## orthorhombic AlNaTe2 [Pna21], against: water
G0W0@r²SCAN results
calculated E_g^G₀W₀: 3.74 eV